DFT results

At the r²SCAN+rVV10 shifted to the HSE06 gap level, C₁₁H₁₁Cl₂N₃O₃ (P1̄, #2) shows a 589 nm refractive index along an indicatrix axis inclined at 39° to b of 1.52, a refractive index at 589 nm at 25° to the c axis of 1.90 and a refractive index at 589 nm for light polarized at 36° to a of 2.15. According to r²SCAN shifted to the HSE06 gap, SrTi₄N₆ (Cmcm, #63) has a refractive index n along [100] at λ = 589 nm of 3.63, a refractive index n along [010] at λ = 589 nm of 3.42 and an index of refraction along c at a wavelength of 589 nm of 3.82. At the r²SCAN+rVV10 shifted to the HSE06 gap level, thiourea (CH4N2S) (Pnma) shows a refractive index n along [100] at λ = 589 nm of 1.70, a refractive index n along [010] at λ = 589 nm of 1.91 and an index of refraction along c at a wavelength of 589 nm of 1.95. At the r²SCAN+U+rVV10 shifted to the HSE06 gap level, Cs₃CoI₅ (Pnma, #62) shows a refractive index n along [100] at λ = 589 nm of 1.87, a refractive index n along [010] at λ = 589 nm of 1.89 and an index of refraction along c at a wavelength of 589 nm of 1.88. According to r²SCAN shifted to the HSE06 gap, Ca₂CeS₄ (Pbam, #55) has a refractive index n along [100] at λ = 589 nm of 2.59, a refractive index n along [010] at λ = 589 nm of 2.70 and an index of refraction along c at a wavelength of 589 nm of 2.65. At the r²SCAN shifted to the HSE06 gap level, ZnBe₂Cl₆ (C2/c, #15) shows a refractive index at 589 nm for light polarized at 56° to a of 1.71, a refractive index n along [010] at λ = 589 nm of 1.71 and a refractive index at 589 nm at 32° to the c axis of 1.72. At the r²SCAN shifted to the HSE06 gap level, K₃Sb₂(NO₃)₂F₇ (C2/m, #12) shows a refractive index n along [100] at λ = 589 nm of 1.53, an index of refraction along c at a wavelength of 589 nm of 1.67 and a refractive index n along [010] at λ = 589 nm of 1.72. According to r²SCAN shifted to the HSE06 gap, La₂(HPO₃)₃·H₂O (C2/c, #15) has a refractive index at 589 nm normal to the ab plane of 1.66, a refractive index n along [010] at λ = 589 nm of 1.67 and a refractive index n along [100] at λ = 589 nm of 1.68. According to r²SCAN shifted to the HSE06 gap, CsKPbF6 (P312) has a refractive index at 589 nm (E ⊥ c) of 1.43 and an index of refraction along c at a wavelength of 589 nm of 1.42. At the r²SCAN+rVV10 shifted to the HSE06 gap level, C12H18N4Se2 (C2/c) shows a refractive index n for 589 nm light polarised almost normal to the a–b plane of 1.68, a refractive index n along [010] at λ = 589 nm of 1.88 and a refractive index at 589 nm for light polarized at 4° to a of 2.06. At the r²SCAN shifted to the HSE06 gap level, SrRuF6 (C2) shows a refractive index at 589 nm normal to the ab plane of 1.57, a refractive index n along [010] at λ = 589 nm of 1.59 and a refractive index n along [100] at λ = 589 nm of 1.60. According to r²SCAN+rVV10 shifted to the HSE06 gap, Ba₂YScS₅ (Cmc2₁, #36) has a refractive index n along [100] at λ = 589 nm of 2.45, a refractive index n along [010] at λ = 589 nm of 2.50 and an index of refraction along c at a wavelength of 589 nm of 2.43. According to r²SCAN shifted to the HSE06 gap, Rb₃In₃SnO₈ (R3̄m, #166) has a refractive index at 589 nm (E ⊥ c) of 1.89 and an index of refraction along c at a wavelength of 589 nm of 1.81. At the r²SCAN+rVV10 shifted to the HSE06 gap level, TlInICl (R3m) shows a refractive index at 589 nm (E ⊥ c) of 2.56 and an index of refraction along c at a wavelength of 589 nm of 2.98. At the r²SCAN shifted to the HSE06 gap level, Rb3H3As2O8 (P1) shows a refractive index at 589 nm for light polarized at 28° to a of 1.57, a refractive index at 589 nm at 59° to the c axis of 1.60 and a refractive index at 589 nm at 35° to the c axis of 1.63. At the r²SCAN shifted to the HSE06 gap level, LaY₂NpO₈ (P2/m, #10) shows a refractive index at 589 nm at 14° to the c axis of 2.65, a refractive index n along [010] at λ = 589 nm of 2.65 and a refractive index at 589 nm for light polarized at 18° to a of 3.00. According to r²SCAN shifted to the HSE06 gap, YSiS₃ (P2₁/c, #14) has a refractive index at 589 nm for light polarized at 53° to a of 2.60, a refractive index at 589 nm at 20° to the c axis of 2.62 and a refractive index n along [010] at λ = 589 nm of 2.62. According to r²SCAN+rVV10 shifted to the HSE06 gap, SiOF₂ (Pbcm, #57) has a refractive index n along [100] at λ = 589 nm of 1.40, a refractive index n along [010] at λ = 589 nm of 1.41 and an index of refraction along c at a wavelength of 589 nm of 1.42. At the r²SCAN shifted to the HSE06 gap level, KNaEuTaO5 (P4/nmm) shows a refractive index at 589 nm (E ⊥ c) of 1.83 and an index of refraction along c at a wavelength of 589 nm of 1.80. At the r²SCAN+U+rVV10 shifted to the HSE06 gap level, Cs₃KMn₂Br₈ (P3̄m1, #164) shows a refractive index at 589 nm (E ⊥ c) of 1.70 and an index of refraction along c at a wavelength of 589 nm of 1.74. At the r²SCAN+rVV10 shifted to the HSE06 gap level, cesium tetrabromogallate (Pnma, #62) shows a refractive index n along [100] at λ = 589 nm of 1.80, a refractive index n along [010] at λ = 589 nm of 1.78 and an index of refraction along c at a wavelength of 589 nm of 1.78. At the r²SCAN shifted to the HSE06 gap level, AcMnIO6 (P312) shows a refractive index at 589 nm (E ⊥ c) of 1.91 and an index of refraction along c at a wavelength of 589 nm of 1.86. According to r²SCAN+rVV10 shifted to the HSE06 gap, C₁₂H₁₀CoN₂O₆ (C2/c, #15) has a refractive index at 589 nm for light polarized at 27° to a of 1.61, a refractive index n along [010] at λ = 589 nm of 2.01 and a refractive index at 589 nm at 36° to the c axis of 2.01. According to r²SCAN+U shifted to the HSE06 gap, BaNi(SeO4)2 (R-3) has a refractive index at 589 nm (E ⊥ c) of 1.85 and an index of refraction along c at a wavelength of 589 nm of 1.79.